[RPBE] cubic Mg7 V1 [Fm-3m] (remark: not the ground state): net moment per formula unit = 2.77 μB
[r²SCAN] cubic Si1 Tc1 [Pm-3m]: total magnetic moment = 0.00 μB/formula unit
[r²SCAN] monoclinic Li5 Na1 Ni6 Sn6 [P21/m]: net magnetic moment = 0.00 μB/formula unit
[r²SCAN+rVV10] orthorhombic Ba1 C8 Na1 [Pmmm]: net moment = 0.00 μB/formula unit
[PBEsol] hexagonal C2 Mo1 N1 Sc2 [P63/mmc]: net magnetic moment = 0.00 μB/formula unit
[HSE06] CrB-type YCo (remark: other calculations of this phase find no net moment): net moment per formula unit = 0.62 μB
[r²SCAN] cubic Se1 Sn1 [P213]: magnetic moment = 0.00 μB per formula unit
[r²SCAN+U] tetragonal O3 Pb1 V1 [P4mm]: total magnetic moment = 0.00 μB/formula unit
[r²SCAN+rVV10] triclinic Be1 F6 Ni1 [P1]: magnetic moment = 0.00 μB per formula unit
[PBEsol] CrRhPtPd [P4mm]: total magnetization per formula unit = 0.00 Bohr magnetons
[r²SCAN+U] cubic Cu3 Fe4 O12 Yb1 [Im-3]: net moment = 0.00 μB/formula unit
[r²SCAN+rVV10] orthorhombic Bi2 Ca1 [Cmcm]: total spin moment per formula unit = 0.00 μB
[LDA] tetragonal Fe2 Pt5 Zn1 [I4/mmm] (remark: another spin order may be lower): net magnetic moment = 6.14 μB per formula unit
[r²SCAN] Li2Mg30Zn8O39 [P-4m2]: total spin moment = 0.00 μB/formula unit
[r²SCAN] SrZnO [P4/nmm]: total spin moment = 0.00 μB/formula unit
[PBEsol] rhombohedral Co1 Ni3 Pd1 Pt1 [R3m] (remark: another spin order may be lower): total spin moment per formula unit = 4.37 μB
[HSE06] Zn6GaHfSnO4N5 [Cc]: magnetic moment = 0.00 μB per formula unit
[r²SCAN+D4] monoclinic Ga1 Pt2 Se6 [C2/m]: net moment per formula unit = 0.00 μB
[r²SCAN+rVV10] rhombohedral Rb1 S2 Sm1 [R-3m] (remark: 4f moments left out): magnetic moment = 0.00 μB per formula unit
[r²SCAN] cubic Ba4 Fe3 O12 Zr1 [Im-3]: total magnetic moment per formula unit = 12.0 μB
[r²SCAN] monoclinic B2 F10 H1 Nd1 [P21/m] (remark: 4f moments left out): magnetic moment = 0.00 μB per formula unit
[r²SCAN] rhombohedral Cs4 Ga3 Sb13 Zn7 [R3c]: total magnetic moment = 0.00 μB per formula unit
[r²SCAN] cubic Al1 Ga3 P4 [P-43m]: magnetic moment per formula unit = 0.00 μB
[r²SCAN] orthorhombic Ga3 In1 Mg2 [Cmmm]: magnetic moment per formula unit = 0.00 μB